Computed values

We ran HSE06 hybrid DFT on Ti2PtGe2 (P4/mbm, tetragonal) and found that its cell volume V is 155.5 Å³ and its number of atoms in the cell is 10.

When CuZnI3Br (P1, triclinic) is calculated with r²SCAN+D3(BJ), the volume of the unit cell is 199.9 Å³, the number of atoms in the cell is 6 and the volume per atom is 33.32 Å³.

When C19H13BrO (P-1) is calculated with r²SCAN+rVV10, the cell volume V is 686.1 Å³, the number of formula units Z is 2 and the volume per atom is 10.09 Å³.

We ran CHGNet 0.3.0+D3(BJ) (machine-learned potential) on HfGeO4 (hafnium germanate) (Cmmm, orthorhombic) and found that its unit cell volume is 132.7 Å³ and its number of formula units Z is 2.

We ran PET-OMat-S (machine-learned potential) on FeNi2C (Cc) and found that its unit cell volume is 158.0 Å³ and its number of atoms in the cell is 16.

When Pd3Ge2 (Pnma, orthorhombic) is calculated with r2SCAN meta-GGA, the cell volume (Z = 8) is 632.4 Å³ and the volume per atom is 15.81 Å³.

When NbVC (P3m1, trigonal) is calculated with r2SCAN meta-GGA, the cell volume is 37.50 Å³, the number of atoms in the cell is 3 and the volume per atom is 12.50 Å³.

When LaVO3 (lanthanum vanadium trioxide) (Pnma, orthorhombic) is calculated with r²SCAN+U, the unit cell volume is 242.8 Å³, the number of formula units Z is 4 and the volume per atom is 12.14 Å³.

When NbNiRhAl3 (I4/mmm, tetragonal) is calculated with r²SCAN+rVV10, the volume of the conventional unit cell (24 atoms) is 332.4 Å³.

We ran GGA-PBEsol on Mg2Au4AgAl (R-3m) and found that its cell volume (hexagonal axes) is 401.4 Å³ and its number of atoms in the cell is 24.

We ran r2SCAN meta-GGA on Ti2Rh5Ga (Pbam, orthorhombic) and found that its unit cell volume is 223.4 Å³, its number of formula units Z is 2 and its volume per atom is 13.96 Å³.

When MnZn3O4 (P-43m, cubic) is calculated with HSE06 hybrid DFT, the unit cell volume (Z = 1) is 98.28 Å³ and the volume per atom is 12.29 Å³.